Computed values

* tetragonal Pd3CuGa2 (P4/mmm): HSE06 volume of the unit cell 84.88 Å³, number of atoms in the cell 6, volume per atom 14.15 Å³